Simulation summary

IrRh6V2 (space group #12) / r2SCAN meta-GGA / mean Bader charge on vanadium atoms: 1.27 e / mean Bader charge on rhodium atoms: -0.32 e / mean Bader charge on iridium atoms: -0.60 e
C5H9LiO2 (space group P21/c) / r2SCAN+rVV10 / mean Bader charge on lithium atoms: 0.90 e / mean Bader charge on hydrogen atoms: 0.01 e / mean Bader charge on carbon atoms: 0.35 e / mean Bader charge on oxygen atoms: -1.36 e
CrTa4Te4 (space group Pbam) / r2SCAN+rVV10 / mean Bader charge on chromium atoms: -0.54 e / mean Bader charge on tantalum atoms: 0.89 e / mean Bader charge on tellurium atoms: -0.76 e
HfNiIr2 (space group P4/mmm) / r2SCAN meta-GGA / mean Bader charge on hafnium atoms: 1.83 e / mean Bader charge on nickel atoms: -0.05 e / mean Bader charge on iridium atoms: -0.89 e
Cr3RhAs4 (space group P2/m) / r2SCAN meta-GGA / mean Bader charge on chromium atoms: 0.97 e / mean Bader charge on rhodium atoms: -0.12 e / mean Bader charge on arsenic atoms: -0.70 e
C3H12F3N (space group Pnma) / r2SCAN+rVV10 / mean Bader charge on carbon atoms: 0.24 e / mean Bader charge on hydrogen atoms: 0.23 e / mean Bader charge on nitrogen atoms: -1.11 e / mean Bader charge on fluorine atoms: -0.80 e
NiRh4ZnIn2 (space group P4/mmm) / r2SCAN meta-GGA / mean Bader charge on nickel atoms: 0.27 e / mean Bader charge on rhodium atoms: -0.54 e / mean Bader charge on zinc atoms: 0.46 e / mean Bader charge on indium atoms: 0.72 e
Cd3Ag3Y2 (space group #160) / r2SCAN meta-GGA / mean Bader charge on yttrium atoms: 1.64 e / mean Bader charge on silver atoms: -0.80 e / mean Bader charge on cadmium atoms: -0.30 e
C6H8Na2O11S2 (space group #2) / r2SCAN+rVV10 / mean Bader charge on sodium atoms: 0.90 e / mean Bader charge on hydrogen atoms: 0.57 e / mean Bader charge on carbon atoms: 0.26 e / mean Bader charge on oxygen atoms: -1.34 e / mean Bader charge on sulfur atoms: 3.41 e
Ba3PtAl10O20 (space group C2/m) / r2SCAN meta-GGA / mean Bader charge on barium atoms: 1.64 e / mean Bader charge on platinum atoms: 1.59 e / mean Bader charge on aluminum atoms: 2.57 e / mean Bader charge on oxygen atoms: -1.61 e
Ti2ZrScSb2 (space group #107) / r2SCAN meta-GGA / mean Bader charge on scandium atoms: 1.44 e / mean Bader charge on zirconium atoms: 1.15 e / mean Bader charge on titanium atoms: 0.69 e / mean Bader charge on antimony atoms: -1.98 e
MnGdRbTe3 (space group #63) / r2SCAN+rVV10 / mean Bader charge on rubidium atoms: 0.80 e / mean Bader charge on gadolinium atoms: 1.75 e / mean Bader charge on manganese atoms: 0.88 e / mean Bader charge on tellurium atoms: -1.14 e